Calculated properties

| formula | symmetry | theory | ab-plane hole mass [m₀] |
|---|---|---|---|
| K2ReOBr5 | I4mm | r2SCAN+rVV10 | 1.4 |